DFT results

We ran MACE-MPA-0 (machine-learned potential) on orthorhombic Co2RuNi2Si10 in Imm2 and found that its conventional cell volume is 407.1 Å³ and its number of atoms in the cell is 30. When SnC in R3m is calculated with CHGNet 0.3.0 (machine-learned potential), the unit cell volume (hexagonal axes, 54 atoms) is 888.7 Å³. When orthorhombic Rh2PtCu3 in Amm2 is calculated with PET-MAD-S 1.6 (machine-learned potential), the cell volume V is 156.6 Å³ and the number of atoms in the cell is 12. We ran DFT (PBEsol) on Li2MnTeO6 in C2 and found that its unit cell volume is 214.7 Å³ and its number of formula units Z is 2. We ran DFT (PBEsol) on monoclinic Fe9CoPtPd in Pm and found that its unit-cell volume (12 atoms) is 143.8 Å³ and its volume per atom is 11.98 Å³. We ran PBE+D3(BJ) on monoclinic Bi2Sb2SeTe5 in P2/m and found that its unit cell volume is 318.9 Å³ and its number of formula units Z is 1. When TiRhCoNi in Pmmm is calculated with r2SCAN+rVV10, the conventional cell volume is 49.54 Å³, the number of formula units Z is 1 and the volume per atom is 12.38 Å³. When tetragonal LaLuCu2O2Te2 in P4mm is calculated with MACE-MPA-0 (machine-learned potential), the cell volume V is 156.7 Å³ and the number of atoms in the cell is 8. When chalcostibite CuSbS2 in Pnma is calculated with PET-MAD-S 1.6 (machine-learned potential), the unit-cell volume is 335.1 Å³ and the number of formula units Z is 4. When orthorhombic LaPt in Pnma is calculated with r2SCAN meta-GGA, the volume of the conventional unit cell is 201.8 Å³ and the number of formula units Z is 4. When trigonal ordered Sn0.125Ge0.25Si0.625 in P3m1 is calculated with PET-OMat-S (machine-learned potential), the unit-cell volume (8 atoms) is 182.9 Å³ and the volume per atom is 22.87 Å³. We ran r2SCAN+U+rVV10 on BiCrGeO5 in Fmm2 and found that its conventional cell volume (Z = 8) is 864.6 Å³ and its volume per atom is 13.51 Å³. We ran r2SCAN meta-GGA on rhombohedral Zr2Cu2Zn15 in R-3m and found that its cell volume (hexagonal axes) is 821.4 Å³ and its number of atoms in the cell is 57. When orthorhombic Ga5N2As3 in Imm2 is calculated with r2SCAN meta-GGA, the unit-cell volume is 351.4 Å³ and the number of atoms in the cell is 20. When monoclinic LiBaInSb2 in P2/m is calculated with DFT (PBE), the cell volume (Z = 2) is 326.2 Å³ and the volume per atom is 32.62 Å³. We ran GFN1-xTB (tight binding) on monoclinic Ti5WC3 in Cm and found that its unit cell volume is 220.6 Å³ and its number of formula units Z is 2.